With r2SCAN meta-GGA, we obtain for Li$_3$Mn$_4$CuP$_4$ (P4/nmm, #129) a magnetic moment per formula unit of 0.00 μB.

Calculations on BaHI (P4/nmm, #129) with r2SCAN+rVV10 yield a total spin moment of 0.00 μB/formula unit.

With rev-vdW-DF2, we obtain for PbFCl-type SrIF a total magnetic moment of 0.00 μB per formula unit.

With r2SCAN meta-GGA, we obtain for In$_8$SiO$_{14}$ (Pmc2$_1$, #26) a total spin moment of 0.00 μB/formula unit.

With PBE0, we obtain for La2MgSnO6 (P21/c) a M$_{tot}$ per f.u. of 0.00 μB.

Calculations on Ba2YO4 (I4/mmm) with r2SCAN meta-GGA yield a total magnetic moment of 1.00 μB per formula unit.

With r2SCAN meta-GGA, we obtain for AcCo$_2$Ge$_2$ (I4/mmm, #139) a magnetic moment per formula unit of 0.00 μB.

With DFT (PBEsol), we obtain for CuRu$_3$ (Pm$\bar{3}$m, #221) (remark: another spin order may be lower) a magnetic moment of 1.46 μB per formula unit.

Calculations on LaPtAu (Pnma, #62) with r2SCAN meta-GGA yield a net magnetic moment of 0.00 μB per formula unit.

Calculations on TaMoCo$_5$Pt (P1, #1) with DFT (PBEsol) (remark: another spin order may be lower) yield a magnetic moment of 1.78 μB/formula unit.

With r2SCAN meta-GGA, we obtain for LaPd$_5$P$_2$ (Immm, #71) a magnetic moment of 0.00 μB per formula unit.

Calculations on ZnCuMo$_2$O$_8$ (P$\bar{1}$, #2) with MGGAC (remark: another spin order may be lower) yield a M$_{tot}$ per f.u. of 1.00 μB.

With r2SCAN+rVV10, we obtain for ZrP$_2$S$_6$ (P4$_2$/m, #84) a total spin moment of 0.00 μB/formula unit.

Calculations on In3AlSb2As2 (Pm) with r2SCAN+rVV10 yield a total magnetic moment of 0.00 μB/formula unit.

Calculations on Ho$_3$NbO$_7$ (Cm, #8) with DFT (PBE) (remark: 4f moments left out) yield a magnetic moment per formula unit of 0.00 μB.

With r2SCAN meta-GGA, we obtain for MgGaAsPo (R3m) a total spin moment per formula unit of 0.00 μB.